First-principles data

According to r²SCAN, CuInMo2O8 (C2/c) has a vibrational entropy at 50 K of 16 J/(mol K), a vibrational entropy at 100 K of 60 J/(mol K), a vibrational entropy at 200 K of 155 J/(mol K), a vibrational entropy at 298 K of 236 J/(mol K), a vibrational entropy at 600 K of 415 J/(mol K) and a vibrational entropy at 1000 K of 559 J/(mol K). According to r²SCAN, PrCd$_3$P$_3$ (P6$_3$/mmc, No. 194) has a vibrational entropy at 50 K of 44.8 J/(mol K), a vibrational entropy at 100 K of 107.1 J/(mol K), a vibrational entropy at 200 K of 200.2 J/(mol K), a vibrational entropy at 298 K of 263.2 J/(mol K), a vibrational entropy at 600 K of 380.8 J/(mol K) and a vibrational entropy at 1000 K of 469.7 J/(mol K). At the r²SCAN level, CuBSeS (Cc, No. 9) shows a vibrational entropy at 50 K of 7.6 J/(mol K), a vibrational entropy at 100 K of 27.2 J/(mol K), a vibrational entropy at 200 K of 65.2 J/(mol K), a vibrational entropy at 298 K of 95.2 J/(mol K), a vibrational entropy at 600 K of 157.2 J/(mol K) and a vibrational entropy at 1000 K of 206.4 J/(mol K). At the r²SCAN level, Dy$_2$O$_2$(SO$_4$) (C2/c, No. 15) shows a vibrational entropy at 50 K of 12.6 J/(mol K), a vibrational entropy at 100 K of 46.8 J/(mol K), a vibrational entropy at 200 K of 114.3 J/(mol K), a vibrational entropy at 298 K of 170.1 J/(mol K), a vibrational entropy at 600 K of 296.1 J/(mol K) and a vibrational entropy at 1000 K of 401.4 J/(mol K). At the r²SCAN level, Gd$_4$Si$_3$S$_{12}$ (R3c, No. 161) shows a vibrational entropy at 50 K of 66 J/(mol K), a vibrational entropy at 100 K of 184 J/(mol K), a vibrational entropy at 200 K of 393 J/(mol K), a vibrational entropy at 298 K of 549 J/(mol K), a vibrational entropy at 600 K of 857 J/(mol K) and a vibrational entropy at 1000 K of 1092 J/(mol K). At the r²SCAN level, FrCaBO$_3$ (P2$_1$3, No. 198) shows a vibrational entropy at 50 K of 26.4 J/(mol K), a vibrational entropy at 100 K of 60.0 J/(mol K), a vibrational entropy at 200 K of 113.4 J/(mol K), a vibrational entropy at 298 K of 153.0 J/(mol K), a vibrational entropy at 600 K of 237.0 J/(mol K) and a vibrational entropy at 1000 K of 307.8 J/(mol K). At the r²SCAN+U level, Ba$_3$CoRu$_2$O$_9$ (Cmcm, No. 63) shows a vibrational entropy at 50 K of 30 J/(mol K), a vibrational entropy at 100 K of 104 J/(mol K), a vibrational entropy at 200 K of 244 J/(mol K), a vibrational entropy at 298 K of 357 J/(mol K), a vibrational entropy at 600 K of 590 J/(mol K) and a vibrational entropy at 1000 K of 774 J/(mol K). According to r²SCAN+rVV10, KPrSiSe$_4$ (P2$_1$, No. 4) has a vibrational entropy at 50 K of 43.4 J/(mol K), a vibrational entropy at 100 K of 110.6 J/(mol K), a vibrational entropy at 200 K of 205.8 J/(mol K), a vibrational entropy at 298 K of 268.8 J/(mol K), a vibrational entropy at 600 K of 386.4 J/(mol K) and a vibrational entropy at 1000 K of 474.6 J/(mol K).